Se (space group C2/c) / r2SCAN+D3 / volume of the conventional unit cell: 294.6 Å³ / number of atoms in the cell: 12
Ti2WSi6 (space group C222) / GGA-PBEsol / cell volume: 244.6 Å³ / number of atoms in the cell: 18
Yb4Ag3PtSb4 (space group P-43m) / PET-OMat-S (machine-learned potential) / cell volume V: 297.6 Å³ / number of formula units Z: 1
Y4BSe3 (space group Cmmm) / r2SCAN meta-GGA / cell volume: 369.4 Å³ / number of formula units Z: 2 / volume per atom: 23.09 Å³
LaPd2SiH (space group Cmcm) / r2SCAN meta-GGA / cell volume V: 319.0 Å³ / number of formula units Z: 4
CuPt-ordered GaAlAs2 / r2SCAN meta-GGA / conventional cell volume (hexagonal axes, 12 atoms): 273.9 Å³
Ti4IrCu3 (space group P4/mmm) / MACE-MPA-0 (machine-learned potential) / unit cell volume: 117.1 Å³ / number of atoms in the cell: 8 / volume per atom: 14.63 Å³
IrPt3Si4 (space group Pm) / CHGNet 0.3.0 (machine-learned potential) / cell volume: 122.2 Å³ / number of formula units Z: 1 / volume per atom: 15.27 Å³